At the AM05 level, VHg (Pm3̄m) (remark: not the ground state) shows a magnetic moment of 0.98 μB/formula unit.
According to r2SCAN+U, iron(III) fluoride (Pm3̄m) has a net magnetic moment of 0.00 μB/formula unit.
According to r2SCAN meta-GGA, ZnMnTeO₆ (P312) has a total spin moment of 0.00 μB per formula unit.
According to SCAN, CrWN₂ (P6̄m2) (remark: another spin order may be lower) has a net moment of 1.71 μB/formula unit.
At the r2SCAN+rVV10 level, NaTiO(AsO₄) (P2₁/c) shows a magnetic moment of 0.00 μB per formula unit.
At the r2SCAN meta-GGA level, CaLaNiN (Cmcm) shows a total spin moment of 0.00 μB per formula unit.
According to HSEsol, LiCaBiMoO₆ (Pna2₁) has a net moment of 0.00 μB/formula unit.
According to r2SCAN meta-GGA, Mo₆Mn₆C (Fd3̄m) has a magnetic moment per formula unit of 5.83 μB.
According to MN15-L, NbVCN (P6̄m2) (remark: another spin order may be lower) has a magnetic moment of 1.14 μB per formula unit.
At the HLE17 level, CrCo₇ (P4/mmm) (remark: another spin order may be lower) shows a net moment of 15.11 μB/formula unit.
At the r2SCAN meta-GGA level, SrLa₃ReSi₅O₁₈ (P1) shows a net magnetic moment of 0.00 μB/formula unit.
At the r2SCAN meta-GGA level, Cu3VSe2S2 (Cmm2) shows a net magnetic moment per formula unit of 0.00 μB.
At the r2SCAN meta-GGA level, Mn₃IrH (Pmm2) shows a magnetic moment of 0.00 μB per formula unit.
At the r2SCAN meta-GGA level, Sr2AgCd (Amm2) shows a magnetic moment per formula unit of 0.00 μB.
At the DFT (PBE) level, LaCrS₃ (Pnma) shows a net moment of 0.00 μB per formula unit.
According to DFT (PBE), ZrMoP (P6̄2m) has a magnetic moment of 0.00 μB/formula unit.
At the r2SCAN meta-GGA level, Sr3ScCrO6 (R-3c) shows a total magnetic moment per formula unit of 0.00 μB.
At the DFT (PBE) level, L12 PtCu₃ shows a magnetic moment of 0.00 μB/formula unit.
According to DFT-LDA, PuZnPd (Imma) (remark: another spin order may be lower) has a magnetic moment of 5.56 μB per formula unit.
According to r2SCAN meta-GGA, In₂MnMoO₆ (R3) (remark: another spin order may be lower) has a net moment of 7.0 μB per formula unit.
According to B3LYP, Mo₅Ge₃ (P6₃/mcm) (remark: in its own antiferromagnetic order) has a total magnetic moment per formula unit of 0.00 μB.
At the r2SCAN+rVV10 level, Sn2PBr (R-3m) shows a net moment of 0.00 μB per formula unit.
At the LDA (VWN) level, NiSnBr₆ (R3) (remark: another spin order may be lower) shows a net moment of 2.0 μB/formula unit.
According to r2SCAN+rVV10, Tl2Pb2Te3 (R-3m) has a total spin moment per formula unit of 0.00 μB.